DFT results

- Mg3CaTe4 in R-3m, no. 166: r²SCAN+rVV10 volume of the conventional unit cell (hexagonal axes) 658.6 Å³, number of atoms in the cell 24, volume per atom 27.44 Å³
- Cd3HgS4 in Amm2: DFT (PBEsol) volume of the conventional unit cell 420.6 Å³, number of formula units Z 2
- AlIn5P6 in P-31m: PET-OMat-S (machine-learned potential) volume of the conventional unit cell 249.6 Å³, number of atoms in the cell 12, volume per atom 20.80 Å³
- AgHg8 in I4/mmm, no. 139: PET-OMAD-S (machine-learned potential) (remark: doubtful: it relaxed to a cell whose proportions differ from the given one's by over 8%) volume of the conventional unit cell (Z = 2) 392.1 Å³, volume per atom 21.78 Å³
- orthorhombic HgO: PET-OMat-S+D3(BJ) (machine-learned potential) volume of the conventional unit cell 135.5 Å³, number of formula units Z 4
- Pd3Ca2O8 in R-3m, no. 166: DFT (r2SCAN) volume of the conventional unit cell (hexagonal axes, 39 atoms) 501.5 Å³, volume per atom 12.86 Å³
- HfAl2Te5 in C2/m, no. 12: r²SCAN+rVV10 volume of the conventional unit cell (Z = 4) 1043 Å³
- WPbCu6S8 in F-43m, no. 216: PET-OMAD-S (machine-learned potential) volume of the conventional unit cell (Z = 4) 1256 Å³